Within DFT (PBEsol), SrMnWO6 (P312) is found to have a volume of the conventional unit cell of 118.2 Å³ and a number of formula units Z of 1.
Ti5Al2C3 MAX phase was studied in DFT (PBEsol), where its volume of the conventional unit cell (hexagonal axes) equals 387.3 Å³ and its number of formula units Z equals 3.
HZnOF (Pnma, no. 62) was studied in PET-OMat-S (machine-learned potential), where its volume of the unit cell (16 atoms) equals 158.3 Å³.
Within r²SCAN+rVV10, VMn3Ge2C2 (P3m1) is found to have a volume of the unit cell (8 atoms) of 89.82 Å³.
Within HSE06 hybrid DFT, Na3VCl6 (C2, no. 5) is found to have a conventional cell volume (Z = 2) of 514.6 Å³.
B1 MgO was studied in r²SCAN+rVV10, where its unit cell volume equals 73.84 Å³ and its number of atoms in the cell equals 8.
Ti5O7 (C2/m, no. 12) was studied in r²SCAN+U, where its cell volume V (24 atoms) equals 269.5 Å³.
Within r2SCAN meta-GGA, Cr6InP (Pm-3) is found to have a volume of the unit cell (Z = 1) of 98.56 Å³.
Within r²SCAN+U, CsTlFe2O4 (R-3, no. 148) is found to have a volume of the unit cell (hexagonal axes) of 836.6 Å³ and a number of atoms in the cell of 48.
Within SevenNet-l3i5 (machine-learned potential), ordered Ge0.125Si0.875 (R-3m, no. 166) is found to have a volume of the conventional unit cell (hexagonal axes) of 560.9 Å³, a number of atoms in the cell of 24 and a volume per atom of 23.37 Å³.
Within r2SCAN meta-GGA, ordered Al0.5Ga1.5Se3 (Cm, no. 8) is found to have a unit-cell volume (20 atoms) of 560.5 Å³ and a volume per atom of 28.03 Å³.
ordered ReS0.5Se1.5 (P3m1, no. 156) was studied in PBE+D3(BJ), where its volume of the unit cell equals 220.4 Å³ and its number of atoms in the cell equals 12.
Within r2SCAN meta-GGA, Ta2VN3 (P3) is found to have a unit cell volume (12 atoms) of 128.9 Å³ and a volume per atom of 10.74 Å³.
Hf2CoPtGe2 (P3m1, no. 156) was studied in r²SCAN+rVV10, where its volume of the unit cell (Z = 1) equals 98.10 Å³.
As3PO4F4 (P1, no. 1) was studied in rVV10, where its unit-cell volume equals 195.2 Å³, its number of formula units Z equals 1 and its volume per atom equals 16.27 Å³.
Cs2Zr9C6Bi2Te2 (R-3) was studied in DFT (PBEsol), where its unit cell volume (hexagonal axes) equals 1364 Å³ and its number of formula units Z equals 3.
Cr4Mn2Ga3C3 (C2/c, no. 15) was studied in r2SCAN meta-GGA, where its unit cell volume (48 atoms) equals 553.0 Å³.
Within WC, Ba2NiF6 (P-3m1, no. 164) is found to have a volume of the conventional unit cell of 126.7 Å³ and a number of formula units Z of 1.
Within r2SCAN meta-GGA, Lu3Se2S (Immm) is found to have a conventional cell volume (Z = 2) of 255.7 Å³ and a volume per atom of 21.31 Å³.
ScAsO4 (Cmcm) was studied in GAM, where its cell volume equals 321.0 Å³ and its number of formula units Z equals 4.
Ba3SrLa2Te6 (C2/m, no. 12) was studied in r²SCAN+rVV10, where its volume of the conventional unit cell equals 918.7 Å³ and its number of formula units Z equals 2.
BaSrCeO4 (Pnma, no. 62) was studied in r²SCANh, where its unit-cell volume (28 atoms) equals 481.3 Å³ and its volume per atom equals 17.19 Å³.
Within r2SCAN meta-GGA, CaF2 (Fm-3m, no. 225) is found to have a cell volume V (12 atoms) of 162.0 Å³.
Within HSE06 hybrid DFT, B3As2P (I-4m2) is found to have a unit cell volume of 154.6 Å³ and a number of atoms in the cell of 12.
TaCo2 (C2/m, no. 12) was studied in DFT (PBEsol), where its unit cell volume (Z = 4) equals 148.3 Å³ and its volume per atom equals 12.36 Å³.
Within r2SCAN meta-GGA, AgTaSe3 (Cmcm, no. 63) is found to have a conventional cell volume (Z = 4) of 427.8 Å³ and a volume per atom of 21.39 Å³.
CuAlGeSiN4 (Pc) was studied in r²SCAN+rVV10, where its volume of the unit cell (16 atoms) equals 165.4 Å³.
Zn6SeTe5 (P3m1) was studied in DFT (PBEsol), where its cell volume (12 atoms) equals 323.7 Å³.
V3B4 (Immm, no. 71) was studied in HSE06 hybrid DFT, where its unit cell volume (Z = 2) equals 116.0 Å³.
Ba3InS4Cl (I4/mcm) was studied in DFT-LDA, where its volume of the unit cell (Z = 4) equals 940.7 Å³ and its volume per atom equals 26.13 Å³.
Within DFT-LDA, In4Sn (C2/m, no. 12) is found to have a cell volume (10 atoms) of 250.9 Å³.
Ba3IrO7 (P4/mbm) was studied in r2SCAN meta-GGA, where its unit cell volume (Z = 2) equals 347.4 Å³.